First-principles data

At the r2SCAN meta-GGA level, Ge hopping between interstitial positions in SiC (carborundum) in P6₃mc, No. 186 (4H, q = 0) shows a migration barrier in the (0 0 1) plane of 1.94 eV and an upper-bound estimate of the three-dimensional migration energy barrier of 2.09 eV.
At the rVV10 level, Ga4Al4Se7S in P3m1 (+1.5% biaxial strain in the (0001) plane) shows an average electron effective mass of 0.13 m0.